compound	symmetry	theory	remark	result
Cu4GaAsO8	I-4m2	r2SCAN meta-GGA	another spin order may be lower	magnetic moment 4.00 μB per formula unit
Y3WO7	Cmcm	r2SCAN+U	the magnetic order is undecided	total magnetic moment 1.00 μB/formula unit
Pu<sub>2</sub>TcIn	P4/mmm, tetragonal	r2SCAN meta-GGA	-	magnetic moment per formula unit 0.00 μB
LaThPN<sub>4</sub>	P2<sub>1</sub>/m, monoclinic	r2SCAN+rVV10	-	total spin moment 0.00 μB/formula unit
Li<sub>2</sub>Ni<sub>2</sub>N	P4/mmm, tetragonal	r2SCAN meta-GGA	the magnetic order is undecided	magnetic moment per formula unit 0.00 μB
MgCoO<sub>2</sub>	P4/mmm, tetragonal	rev-vdW-DF2	not the ground state	M<sub>tot</sub> 2.14 μB per formula unit
LuCuZnSe<sub>3</sub>	Cmc2<sub>1</sub>, orthorhombic	r2SCAN meta-GGA	-	net moment 0.00 μB/formula unit
B2 PdAl	Pm-3m, cubic	r2SCAN meta-GGA	-	total magnetic moment 0.00 μB/formula unit
AuScO	R-3m	r2SCAN meta-GGA	-	net moment 0.00 μB/formula unit
Hg<sub>19</sub>As<sub>10</sub>Br<sub>18</sub>	P-1, triclinic	r2SCAN+rVV10	-	total spin moment 0.00 μB per formula unit
GaAlN2	P3m1	r2SCAN+rVV10	-	net moment 0.00 μB/formula unit
FeAsO	P2<sub>1</sub>/c, monoclinic	r2SCAN meta-GGA	-	M<sub>tot</sub> 0.00 μB per formula unit
Mg<sub>6</sub>Sb<sub>2</sub>Te<sub>3</sub>	Imm2, orthorhombic	r2SCAN+rVV10	-	net moment per formula unit 0.00 μB
Y<sub>2</sub>Ru<sub>3</sub>Zn	R-3m, rhombohedral	r2SCAN meta-GGA	-	magnetic moment 1.7 μB/formula unit
Cs2Y2USe6	C2/m, #12	r2SCAN+rVV10	-	total spin moment 0.00 μB per formula unit
LiMnSi<sub>2</sub>O<sub>6</sub>	C2/c, monoclinic	PBE+U	other calculations of this phase find no net moment	magnetic moment per formula unit 4.0 μB
Nb<sub>12</sub>NiAl<sub>3</sub>	Pmmm, orthorhombic	r2SCAN meta-GGA	-	total spin moment 0.44 μB/formula unit
Fe<sub>6</sub>In<sub>2</sub>SnPb<sub>3</sub>	Imm2, orthorhombic	DFT-LDA	not the ground state	magnetic moment 12.81 μB/formula unit
Ge<sub>2</sub>W<sub>2</sub>Mo<sub>3</sub>N<sub>4</sub>Te<sub>6</sub>S<sub>2</sub>	P3, trigonal	HSE06 hybrid DFT	-	magnetic moment 0.00 μB per formula unit
rhombohedral NaN<sub>3</sub>	-	r2SCAN+rVV10	-	total spin moment per formula unit 0.00 μB
inverse Heusler Mn<sub>2</sub>CoAl	-	GGA-PBEsol	doubtful	M<sub>tot</sub> 2.0 μB per formula unit
Na<sub>6</sub>FeO<sub>4</sub>	Cmc2<sub>1</sub>, orthorhombic	r2SCAN+U	the magnetic order is undecided	magnetic moment 4.00 μB per formula unit
Zn<sub>2</sub>AuSbO<sub>6</sub>	P2/m, monoclinic	r2SCAN+rVV10	-	net magnetic moment 0.00 μB per formula unit
K<sub>4</sub>TeSe	P4/mmm, tetragonal	r2SCAN+rVV10	-	total magnetic moment per formula unit 0.00 μB
PbInBr3	R3c	r2SCAN meta-GGA	-	magnetic moment per formula unit 0.00 μB
Na<sub>12</sub>V<sub>4</sub>O<sub>15</sub>(O<sub>2</sub>)	Pm, monoclinic	r2SCAN meta-GGA	-	net moment 0.00 μB/formula unit
La<sub>2</sub>N<sub>3</sub>	Cmcm, orthorhombic	r2SCAN meta-GGA	the magnetic order is undecided	net moment 0.47 μB/formula unit
Cs<sub>3</sub>PbMn<sub>2</sub>Br<sub>9</sub>	P-3m1, trigonal	r2SCAN+U+rVV10	-	total magnetic moment 0.00 μB per formula unit
CuCl<sub>4</sub>	P2<sub>1</sub>/c, monoclinic	r2SCAN+rVV10	the magnetic order is undecided	total spin moment 1.0 μB/formula unit
Ra6Sr7H26	C2/m	r2SCAN meta-GGA	-	magnetic moment 0.00 μB/formula unit
Mg<sub>2</sub>ZnN<sub>2</sub>	Ibca, orthorhombic	r2SCAN meta-GGA	-	total magnetic moment 0.00 μB per formula unit
LiTaMoO<sub>6</sub>	P2<sub>1</sub>/c, monoclinic	DFT-LDA	-	magnetic moment 0.00 μB/formula unit